NaTlHgS<sub>2</sub> (space group C2/m, monoclinic) by r²SCAN+rVV10 shifted to the HSE06 gap → n(0) 2.63, high-frequency dielectric constant 6.92, real part of the complex refractive index at 589 nm 3.35, double refraction at long wavelengths 0.439, birefringence at 589 nm 1.198, photon energy at which the direct absorption coefficient reaches 1 μm⁻¹ 1.86 eV